Calculated properties

columbite-type NiNb2O6; rVV10; conventional cell volume (Z = 4) 413.3 Å³
cubic Cs2NaLuF6 (Fm-3m, #225); HSE06; cell volume 746.0 Å³; number of atoms in the cell 40
cubic AgGaSi (F-43m, #216); r2SCAN; volume of the unit cell (12 atoms) 220.7 Å³; volume per atom 18.39 Å³
cubic Y6Cu23 (Fm-3m, #225); r2SCAN; unit cell volume 1754 Å³; number of formula units Z 4
KTlWO4 (P212121); r²SCAN+rVV10; cell volume V (Z = 4) 514.1 Å³
orthorhombic Ag3Cu3Ga2 (Pmmm, #47); PET-OMat-S (machine-learned potential); unit cell volume 120.7 Å³; number of atoms in the cell 8; volume per atom 15.09 Å³
FeCl2 (P42/mnm); PET-OMat-S (machine-learned potential) (remark: not the ground state); volume of the unit cell (6 atoms) 126.8 Å³; volume per atom 21.14 Å³
cubic LiMg2Zn (Fm-3m, #225); PBE; unit cell volume 290.7 Å³; number of formula units Z 4
rhombohedral Ca2MgGa3 (R-3m, #166); HSE06; unit cell volume (hexagonal axes) 402.0 Å³; number of formula units Z 3
monoclinic Zn3HfO5 (Pc, #7); r2SCAN; unit-cell volume 828.7 Å³; number of formula units Z 8
trigonal Cd2Zn6S5Se3 (P3m1, #156); Stillinger-Weber (force field); unit cell volume (16 atoms) 352.5 Å³; volume per atom 22.03 Å³
monoclinic Ni3CdGe4O8 (Pm, #6); PBE (remark: not the ground state); unit cell volume (16 atoms) 228.7 Å³